Compound & Symmetry & System & measured & Method & Remark & Result \\
\hline
RbSc(SO4)2 & P-3m1 & (0001) surface & - & r2SCAN+rVV10 & - & VBM depth below vacuum 6.1 eV \\
rhombohedral Ca$_4$CoO$_6$ & R-3c & - & - & r2SCAN+U & - & electron effective mass in the ab plane 6.8 mₑ; electron effective mass along the c axis 8.8 mₑ \\
SrPdZn & Pnma & interstitial H & - & DFT (r2SCAN) & - & E$_b$ of one added H atom 0.08 eV; change in cell volume induced by one extra hydrogen atom 3.9 Å³; H-induced change in net cell magnetic moment (one atom added) 0.00 Bohr magnetons \\
melt-quenched amorphous GeSe (atomic ratio Ge:Se = 17:83) & - & - & - & r2SCAN+rVV10 & a learned potential made the glass & optical dielectric constant 6.54; ε(0) 8.21 \\
rhombohedral Mn$_3$PSe$_8$ & R-3m & absolute temperature 600 K & - & r2SCAN+rVV10 & - & κ$_L$,a 10 W/m·K; b-axis lattice thermal conductivity 10 W/m·K; lattice part of the thermal conductivity along c 1.0 W/m·K \\
cubic MgSe & P-43m & - & MgSe (phase not stated): density 4.268 g/cm³, cohesive energy 662 kJ/mol, or 3.43 eV per atom (heats of formation) & DFT (r2SCAN) & - & density 2.96 g/cc; E$_{compound}$ − E$_{competing}$ phases 153 meV atom⁻¹; cohesion energy 3.44 eV/atom \\
WTiO4 & P21212 & (010) surface, 9.9 Å film & - & DFT (r2SCAN) & - & surface electron affinity (EA) 4.6 eV \\
CuInS$_2$(101)/ZnGeP$_2$(101) heterointerface, lattice match 2 & - & - & - & r2SCAN+rVV10 with HSE06 band edges & this method missed its lab check & valence band offset (CuInS$_2$ relative to ZnGeP$_2$) -0.46 eV; conduction band offset (CuInS$_2$ relative to ZnGeP$_2$) -1.14 eV \\